Calculated properties

tetragonal beryllium sulfide (BeS) (space group P4_2/mnm, no. 136) was studied in PBEsol, where its calculated minimum direct energy gap equals 3.744 eV.